{"formula": "CuBS₂", "sg": "Pna2₁", "xc": "DFT-r2SCAN", "density [g/cm³]": 4.07, "cohesive energy [eV/atom]": 4.44}
{"formula": "BaBrO2(ClO2)", "sg": "Cm", "case": "no spin", "xc": "DFT-r2SCAN", "density [g/cm³]": 4.20, "cohesive energy [eV/atom]": 3.16}
{"formula": "ordered Rb₀.₅Li₀.₅YSe₂", "sg": "R3̄m", "xc": "r²SCAN+rVV10", "density [g/cm³]": 4.61, "energy above competing phases [meV/atom]": 6, "cohesive energy [eV/atom]": 4.74}
{"formula": "ScReB4", "sg": "P6/mmm", "xc": "DFT-r2SCAN", "density [g/cm³]": 8.36, "cohesive energy [eV/atom]": 6.50, "states at Fermi level [per eV per atom]": 0.41}
{"formula": "NaUN₂", "sg": "I4₁/amd", "xc": "DFT-PBE", "density [g/cm³]": 8.21, "energy above competing phases [meV/atom]": 25, "cohesive energy [eV/atom]": 5.45}
{"formula": "Be₂VN₃", "sg": "Cmc2₁", "xc": "DFT-r2SCAN", "density [g/cm³]": 3.55, "energy above competing phases [meV/atom]": 44, "cohesive energy [eV/atom]": 5.53}
{"formula": "ZnBe₅N₄", "sg": "P6₃mc", "xc": "DFT-r2SCAN", "density [g/cm³]": 3.70, "energy above competing phases [meV/atom]": 56, "cohesive energy [eV/atom]": 4.93}
{"formula": "LaZn₂Ga₂", "sg": "P4/nmm", "xc": "DFT-r2SCAN", "density [g/cm³]": 6.97, "energy above competing phases [meV/atom]": 17, "cohesive energy [eV/atom]": 3.08, "states at Fermi level [per eV per atom]": 0.29}
{"formula": "Tl₃SbS₃", "sg": "R3m", "xc": "DFT-r2SCAN", "density [g/cm³]": 6.79, "energy above competing phases [meV/atom]": -8, "cohesive energy [eV/atom]": 2.96}
{"formula": "NiZn₃", "sg": "P4/mmm", "xc": "DFT-PBEsol", "density [g/cm³]": 8.327, "mean distance to the nearest neighbour [Å]": 2.512, "lattice constant a [Å]": 2.803, "lattice constant c [Å]": 6.468, "mean distance from the Zn site to its 12 nearest neighbours [Å]": 2.663}
{"formula": "K₂CdCl₂F₂", "sg": "I4/mmm", "xc": "DFT-r2SCAN", "density [g/cm³]": 3.21, "energy above competing phases [meV/atom]": -19, "cohesive energy [eV/atom]": 3.39}
{"formula": "ThTaN₃", "sg": "R3c", "xc": "DFT-r2SCAN", "density [g/cm³]": 11.39, "cohesive energy [eV/atom]": 7.35}
{"formula": "Pb₂ZnF₆", "sg": "R3̄", "xc": "DFT-r2SCAN", "density [g/cm³]": 6.57, "energy above competing phases [meV/atom]": 66, "cohesive energy [eV/atom]": 3.89}
{"formula": "Ca2SnGeTe4", "sg": "Cm", "xc": "DFT-r2SCAN", "density [g/cm³]": 5.04, "energy above competing phases [meV/atom]": 27, "cohesive energy [eV/atom]": 3.57}
{"formula": "USbAs", "sg": "P4/nmm", "experiment": "density 9.9 g/cm³ (Cu2Sb type, X-ray density, X-ray diffraction)", "xc": "DFT-PBE", "density [g/cm³]": 10.03, "energy above competing phases [meV/atom]": 10, "cohesive energy [eV/atom]": 4.48, "states at Fermi level [per eV per atom]": 2.15}
{"formula": "Ni2RhAl3", "sg": "P4/mmm", "xc": "DFT-r2SCAN", "density [g/cm³]": 6.80, "energy above competing phases [meV/atom]": 16, "cohesive energy [eV/atom]": 5.08, "states at Fermi level [per eV per atom]": 0.37}